YSrSi₄N₇ [P6₃mc] | r²SCAN | bulk modulus (K): 185 GPa
Tb5NiPb3 [P63/mcm] | r²SCAN | bulk modulus (K): 62 GPa